Computed values

Task: estimate the rVV10 result for SeV2 in P4/nmm.
Answer: volume per atom 16.4 Å³/atom

Task: estimate the r2SCAN result for As2CdCsK2Rb in R3m.
Answer: lowest zone-center optical phonon frequency (negative if imaginary) 29.06 cm⁻¹

Task: estimate the r²SCAN+rVV10 result for As2K2S6Sn in P-3.
Answer: ΔE(VB1–VB2) 0.14 eV

Task: estimate the r²SCAN+U+rVV10 result for Rb3PbCr2Cl9 in C2.
Answer: effective electron mass m*e (∥ [101]) 0.50 m₀, me* at 19° from [10−1] 3.4 m₀ and conduction-band effective mass along b 5.6 m₀

Task: estimate the r²SCAN+rVV10 result for La3ScSb5 in P63/mcm.
Answer: closest Sc–Sb contact distance 2.94 Å, closest Sb–Sb contact distance 3.20 Å and closest La–Sb contact distance 3.24 Å

Task: estimate the r²SCAN+U+rVV10 result for Cl5K2MoO in Pnma.
Answer: density of states effective mass for electrons 15 m₀, effective density of states in the conduction band at 300 K 1.5e+21 cm^-3, gap to the next-higher conduction band in the same spin channel 0.00 eV, effective hole mass 31 m₀, density-of-states mass md* for holes 15 m₀ and NV (300 K) 1.5e+21 cm^-3

Q: What does HSE06 give for a neutral Pd vacancy defect (site 1 of 4) in Pd9TaZn2 in P4/mmm (48-site supercell)?
A: The DOS near EF (about ±0.4 eV) is 0.474 states/eV per atom.

Q: What does r2SCAN give for Cl at the O position in glassy O0.6667Hf0.1667Si0.1667 (mean value for the sites sampled) (remark: the same calculation in HSE06 failed its lab check; a learned potential made the glass)?
A: The charge-state transition level (+1/0) referenced to the VBM is 4.05 eV, the charge-state transition level (0/-1) referenced to the VBM is 2.81 eV and the charge-state transition level (+1/-1) referenced to the VBM is 3.43 eV.

Task: estimate the PET-MAD-S 1.6 (machine-learned potential) result for HfIn2 in P4/mmm.
Answer: ΔEf -0.22 eV per atom

Q: What does HSE06 give for FeIr2Ni in I-4m2?
A: The lowest zone-center optical phonon frequency (negative if imaginary) is 111.5 cm⁻¹.

Task: estimate the r2SCAN result for CaFeNiAs2 in I-4m2.
Answer: ⟨V_Bader⟩(Ca) 13.9 Å³, ⟨V_Bader⟩(Fe) 12.6 Å³, ⟨V_Bader⟩(Ni) 13.6 Å³ and ⟨V_Bader⟩(As) 23.4 Å³

Q: What does r2SCAN give for Ir4NiOsSb6Ta3Y3 in Pmm2?
A: The ΔEf is -0.80 eV per atom.

Q: What does r²SCAN+rVV10 give for P-3m1 SiTe2(01-11) on Fm-3m NaH(100)?
A: The minimum distance across the interface d_min is 3.25 Å and the interface dipole potential step ΔV is 0.202 eV.

Q: What does r2SCAN give for HfLa2O6Sr in R-3?
A: The ΔEf is -3.66 eV per atom.

Q: What does PET-MAD-S 1.6 (machine-learned potential) give for In2SSe2 in C2/m?
A: The B0 is 39 GPa.

Q: What does r2SCAN give for HfAl2 in I41/amd?
A: The real relative permittivity (n² − k²) at 633 nm is 0.46 and the imaginary part of the relative permittivity at 633 nm is 24.

Q: What does HSE06 give for In2MnO6Tl in P1?
A: The calculated energy band gap is 1.58 eV.

Q: What does r2SCAN give for Ag3InO6 in R-3m?
A: The ΔEf is -0.39 eV per atom.

Task: estimate the HSE06 result for GeNiO6Sc2 in R3.
Answer: largest unsigned sphere-projected magnetic moment among nickel sites 1.71 μB

Task: estimate the r²SCAN+rVV10 result for Br9Sb2 in P-3m1.
Answer: interband part of Im ε(ω) at a photon energy of 3 eV 0.80 and interband part of Im ε(ω) at a photon energy of 5 eV 2.2

Q: What does r2SCAN give for PdAg2 in C2/m?
A: The lowest antisite pair formation energy is -0.01 eV.

Q: What does r²SCAN shifted to the HSE06 gap give for F2O12Sr3Ta4 in R-3m?
A: The optical absorption edge at 1 μm⁻¹ (direct transitions only) is 5.35 eV, the calculated absorption onset relative to the band gap is 0.39 eV, the optical absorption edge at 10 μm⁻¹ (direct transitions only) is 5.81 eV, the direct optical absorption coefficient α at λ = 589 nm is 0.00 per μm and the ideal solar cell efficiency for a 0.5 μm thick absorber with direct absorption only is 0.0 %.

Q: What does r²SCAN+D3(BJ) give for a neutral Ti vacancy defect in ClI2Ti in Ama2 (32-site supercell)?
A: The average outward displacement of the defect's nearest neighbors is 0.397 Å and the maximum host-atom displacement Δr_max is 0.418 Å.

Q: What does r2SCAN give for Al3Th in P63/mmc?
A: The critical strain at the ideal tensile strength is 16 % and the ideal tensile strength along the c axis is 13.6 GPa.

Q: What does r2SCAN give for Ba3Co(CN)3 in P63/m?
A: The averaged Ba self-IFC is 79 N/m, the averaged Co self-IFC is 434 N/m, the averaged C self-IFC is 544 N/m and the averaged N self-IFC is 409 N/m.

Task: estimate the r²SCAN+rVV10 result for Ga4GeSb2Te in I-42m.
Answer: square root of the per-axis mean-square displacement (MSD) of Ga at 0 K 0.046 Å, square root of the per-axis mean-square displacement (MSD) of Ge at 0 K 0.043 Å, square root of the per-axis mean-square displacement (MSD) of Sb at 0 K 0.038 Å and square root of the per-axis mean-square displacement (MSD) of Te at 0 K 0.038 Å

Task: estimate the HSE06 result for F4NaO2Re in P-421m.
Answer: calculated single-layer band gap 5.05 eV

Task: estimate the r²SCAN+SOC result for free carriers (electrons) in AgCdCuS4Si in I-4.
Answer: thermopower S with 1e+18 carriers/cm³ at 900 K -447 uV/K, thermopower S with 1e+19 carriers/cm³ at 900 K -255 uV/K and thermopower S with 1e+20 carriers/cm³ at 900 K -101 uV/K

Q: What does r2SCAN give for Ti6TaPt5 in P2/m?
A: The net magnetic moment μ is 0.00 Bohr magnetons per atom.

Task: estimate the r²SCAN+U result for rhodochrosite (CMnO3) (300 K).
Answer: lattice thermal conductivity κL of an individual 100 nm crystallite along the a axis 5.4 W m-1 K-1, intragranular κ_lat along the b axis (grain size 100 nm) 5.4 W m-1 K-1 and κL along c in a single 100 nm grain 4.8 W m-1 K-1

Task: estimate the r²SCAN+rVV10 result for KLiSe3Ti in C2/c.
Answer: effective mass of electrons 2.00 m₀

Task: estimate the r2SCAN result for Fe3MnW2 in P63/mmc.
Answer: DOS(EF) (with SOC) 0.75 per eV per atom and spin-orbit-corrected cohesive energy E_coh 5.23 eV per atom